DFT results

compound	space group	system	experimental value	functional	remark	result
Ge3C2	I-4m2	at 4 GPa	-	r²SCAN+rVV10	-	atomic volume 13.7 Å^3/atom
U2CuAuSn2	P-3m1	2 + 2 superlattice	-	r2SCAN	-	atomic volume 21.2 Å^3/atom
La3ScMg4	P4/mmm	-	-	r2SCAN	-	electric field gradient V$_{zz}$ at Sc 0.59 ×10²¹ V/m²; EFG asymmetry parameter η at the Sc site 0.00; absolute value of eQV_zz/h at the scandium nucleus 3.15 MHz; highest Sc NQR frequency 0.675 MHz
SrCu4Ga4	I4/m	-	-	r2SCAN	-	unscreened intraband plasma energy 3.27 eV; minimum unscreened ħω_p over polarizations 2.66 eV; lowest plasmon energy 12.30 eV; negative of the ratio of the real to the imaginary part of the permittivity at 633 nm 0.12; α$_{s}$ (opaque sample) 37 %; visible transmittance T$_{vis}$ at a film thickness of 10 nm 15 %
CuInMo$_{2}$O$_{8}$	C2/c	at 300 kelvin	-	r2SCAN	-	single-grain lattice thermal conductivity κ$_{l}$ (a axis, 100 nm grain) 2.4 W/(m K); lattice thermal conductivity along the b axis within a single 100 nm grain 1.6 W/(m K); κ$_{L}$ along c in a single 100 nm grain 4.2 W/(m K)
In$_{2}$Li$_{2}$Se$_{3}$Te	C2	-	-	MACE-MPA-0 (machine-learned potential)	-	lowest optical phonon frequency at Γ (imaginary shown as negative) 55.65 cm⁻¹
Sr6Sc2Al4O15	C2	Mg on Al's site, site 4c at 0.19 0.04 0.76	-	r²SCAN with HSE06 band edges	further charges may be stable	free-to-bound emission linewidth at room temperature (electron capture in charge state 0) 0.74 eV
AlRh$_{4}$Si$_{3}$	R3	-	-	r2SCAN	-	room-temperature resistivity 92.0 uOhm cm
hexagonal antiperovskite Ba3SbN	P63/mmc	-	-	r²SCAN+SOC	The undoped crystal's own electrons and holes change the coefficient by 10 μV/K or more up to 10¹⁸ per cm³ at 900 K, and the second set's often at heavier doping and lower temperature too. Those values hang on the gap, and on giving electrons and holes the same relaxation time. r2SCAN usually makes a gap too narrow. HSE06 gives these bands a gap of 1.30 eV	equilibrium electron-hole pair density of the undoped crystal at 600 K 1.9e+15 per cm³; equilibrium electron-hole pair density of the undoped crystal at 900 K 1.2e+17 per cm³
PtRhZr$_{6}$	R-3	-	-	r2SCAN	-	ε$_{1}$ at 633 nm -6.1; imaginary part of the dielectric function at 633 nm 31
Au$_{2}$Pd$_{2}$SbSn	R3m	lattice fixed to that of Au$_{2}$In$_{2}$SnSb	-	r2SCAN	-	average nearest-neighbor distance 2.695 Å; avg. NN distance at the Pd site (10 neighbors) 3.169 Å
MgMnO$_{4}$Zn$_{2}$	I-42m	-	-	r²SCAN+U	-	mean atoms-in-molecules (AIM) basin volume for Mg 5.0 Å3; mean atoms-in-molecules (AIM) basin volume for Zn 10.8 Å3; mean atoms-in-molecules (AIM) basin volume for Mn 11.9 Å3; mean atoms-in-molecules (AIM) basin volume for O 14.8 Å3
Mg$_{2}$Si$_{10}$Sr$_{11}$	C2/m	-	-	r2SCAN	-	electron count per formula unit in the interstitial region 0.37
GeO$_{4}$Si	C2	-	-	PBEsol	-	electron effective mass m* 0.57 m_e
Zr2AlSi2	C2/c	-	-	r2SCAN	-	unit-cell edge length a 9.285 Å; lattice constant b 5.233 Å; cell length c 7.253 Å; D$_{calc}$ 5.188 g/cc; average nearest-neighbor distance 2.585 Å; conventional-cell β 105.2 degrees
BeLiP	P4/nmm	substitutional vanadium on the Li site	-	r²SCAN with HSE06 band edges	-	zero-phonon line (ZPL) for hole capture at q = 0 1.14 eV; Franck–Condon shift for hole capture at charge 0 0.33 eV; average phonon energy ⟨ħω⟩ for hole trapping at a defect of charge 0 47 meV; lower-bound estimate of the Huang–Rhys parameter S for hole trapping in charge state 0 6.9; crossing-point barrier for nonradiative multiphonon hole capture by the center in charge state 0 0.50 eV; E$_{em}$ (radiative h⁺ capture, initial charge 0) 0.81 eV
CrB-type TaB(010)/zinc-blende ZnTe(110)	-	-	-	r²SCAN+rVV10	-	shortest nearest-neighbour distance across the interface 2.58 Å; interfacial dipole energy 0.27 eV
Eu5Cd2Sb5F	Cmcm	-	-	r²SCAN+rVV10	-	distance between the nearest europium and fluorine atoms 2.48 Å; distance between the nearest cadmium and antimony atoms 2.84 Å; first-neighbor distance r(Sb–Sb) 2.92 Å; distance between the nearest europium and antimony atoms 3.19 Å
As$_{2}$CoHf$_{3}$Zr$_{3}$	P-62m	-	-	r2SCAN	metallic, and in good metals electrons carry most of the heat	Pugh's ratio B/G 1.64; longitudinal sound velocity 5.04 km/s; shear sound velocity 2.92 km/s; average sound velocity 3.24 km/s; characteristic Debye temperature Θ 362 K; κ$_{ph}$,min 0.85 W/(m K)
C$_{7}$Si$_{4}$Ti$_{3}$	R3m	(10-10)-plane biaxial strain: +1%	-	r2SCAN	-	lowest optical phonon frequency at Γ (imaginary shown as negative) 50.15 cm⁻¹; average electronic part of the relative permittivity 11.11; direction-averaged n(0) 3.333
tetragonal Ta$_{2}$Se(001)/orthorhombic Bi$_{2}$SiO$_{5}$(100) Schottky contact	-	-	-	r²SCAN+rVV10 with HSE06 band edges	this method failed a lab check: a barrier's change between two metals on one substrate	E$_{c}$ − E$_{F}$ at the interface 1.13 eV; E$_{F}$ − E$_{v}$ at the interface 2.61 eV
Cu$_{3}$Ga$_{8}$Lu$_{3}$	Immm	-	-	r2SCAN	-	unscreened intraband plasma energy 3.21 eV; minimum unscreened ħω_p over polarizations 3.09 eV; lowest plasmon energy 14.84 eV; α$_{s}$ (opaque sample) 39 %; visible transmittance T$_{vis}$ at a film thickness of 10 nm 15 %; bandwidth of hyperbolic dispersion 0.00 eV
AgNiTi$_{4}$	P4/mmm	-	-	r2SCAN	-	bulk resistivity times mean free path along the axis where the product is largest 16.5 ×10⁻¹⁶ Ω m²
A15 AuNb$_{3}$	-	-	-	vdW-DF-cx	-	total magnetic moment per atom 0.00 μB/atom
Ca2Ti3O8	C2/m	-	-	r²SCANh, of the electrons alone, at long wavelengths	-	n$_{max}$ − n$_{min}$ 0.294; optical index n 2.050
manganese sulfite (MnSO$_{3}$)	R-3	-	-	r²SCAN+U	-	Pugh's ratio B/G 2.51; longitudinal sound velocity 5.49 km/s; shear sound velocity 2.80 km/s; average sound velocity 3.13 km/s; characteristic Debye temperature Θ 397 K; κ$_{ph}$,min 1.1 W/(m K)
pyrite-type rhodium diselenide	Pa-3	(110) facet	-	r2SCAN	-	surface energy 0.53 J/m²
AsOYZn	P4/nmm	-	-	r2SCAN	-	high-frequency dielectric constant ε$_{∞}$ 8.85; ε$_{ion}$ 16.5; optical index n 2.97; n$_{max}$ − n$_{min}$ 0.443; below-gap reflectance 0.247; electronic polarizability α$_{e}$ 11.9 Å³ per formula unit
FeNiPdPt	I-4m2	-	-	r2SCAN	-	number of 3d electrons per iron atom in filled states 6.4; DOS-weighted average of E − E$_{F}$ over occupied Fe 3d states -3.74 eV; number of 3d electrons per nickel atom in filled states 8.8; DOS-weighted average of E − E$_{F}$ over occupied Ni 3d states -1.90 eV; number of 4d electrons per palladium atom in filled states 9.3; DOS-weighted average of E − E$_{F}$ over occupied Pd 4d states -3.53 eV
beta-tridymite silica	P6$_{3}$/mmc	+2.4% shear, axes [1-100] and [0001]	SiO2 (amorphous): electron mass = 0.5 m_e (film, tunnelling effective mass, thermally grown thin oxide, Fowler-Nordheim tunnelling)	PBEsol	-	electron effective mass m* 0.58 m_e
RuRh2Pd2	P-3m1	-	-	r2SCAN	-	number of 4d electrons per ruthenium atom in filled states 7.1; DOS-weighted average of E − E$_{F}$ over occupied Ru 4d states -3.31 eV; number of 4d electrons per rhodium atom in filled states 8.1; DOS-weighted average of E − E$_{F}$ over occupied Rh 4d states -3.02 eV; number of 4d electrons per palladium atom in filled states 9.3; DOS-weighted average of E − E$_{F}$ over occupied Pd 4d states -2.75 eV
Mg2Zn2Al	P4/mbm	-	-	r2SCAN	-	reflectivity (450 nm) 77 %; reflectivity (550 nm) 73 %; reflectivity (633 nm) 79 %; reflectivity (650 nm) 83 %